DFT results

Calculations on K$_3$LaAc$_2$S$_6$ in C2/m, no. 12 with r2SCAN+rVV10 yield a conventional cell volume (24 atoms) of 720.2 Å³.
With DFT (PBEsol), we obtain for FeB4 in Pnnm a unit cell volume (Z = 2) of 70.38 Å³.